Cs2PtI2Cl4 (space group I4/mmm); r²SCAN+rVV10; Cl 3p electron count per atom (filled states) 5.5; centroid of the occupied Cl 3p PDOS (E_VBM = 0) -2.80 eV
SnSbTe3 (space group P21/m); r²SCAN+rVV10; Te 5s electron count per atom (filled states) 1.8; Te 5s-band center vs. EF (occupied states) -11.14 eV; Te 5p electron count per atom (filled states) 4.2; Te 5p-band center vs. EF (occupied states) -2.63 eV
CaIrPtGe2 (space group P4/nmm); DFT (r2SCAN); Ge 4p electron count per atom (filled states) 3.0; Ge 4p-band center vs. EF (occupied states) -4.06 eV
AgCo5Se8 (space group Cm); DFT (r2SCAN); Ag 4d electron count per atom (filled states) 9.8; Ag 4d-band center vs. EF (occupied states) -3.93 eV; Co 3d electron count per atom (filled states) 7.7; Co 3d-band center vs. EF (occupied states) -1.98 eV; Se 4p electron count per atom (filled states) 4.4; Se 4p-band center vs. EF (occupied states) -3.85 eV
La2Au4Ga3Ge (space group P-4m2); DFT (r2SCAN); Ga 4s electron count per atom (filled states) 1.3; Ga 4s-band center vs. EF (occupied states) -6.56 eV; Ga 4p electron count per atom (filled states) 2.3; Ga 4p-band center vs. EF (occupied states) -3.06 eV; Ge 4s electron count per atom (filled states) 1.5; Ge 4s-band center vs. EF (occupied states) -8.77 eV
BiNbO4 (space group C2); DFT (r2SCAN); O 2p electron count per atom (filled states) 4.9; centroid of the occupied O 2p PDOS (E_VBM = 0) -2.75 eV
LaPd4In2Sn (space group R-3m); DFT (r2SCAN); La 5d electron count per atom (filled states) 2.0; La 5d-band center vs. EF (occupied states) -1.99 eV; La 4f electron count per atom (filled states) 0.1; La 4f-band center vs. EF (occupied states) -1.84 eV; Pd 4d electron count per atom (filled states) 9.3; Pd 4d-band center vs. EF (occupied states) -3.23 eV
Tl3Pu2O7 (space group Cmmm); r²SCAN+rVV10; Pu 5f electron count per atom (filled states) 4.8; Pu 5f-band center vs. EF (occupied states) -2.06 eV; O 2p electron count per atom (filled states) 4.5; O 2p-band center vs. EF (occupied states) -3.26 eV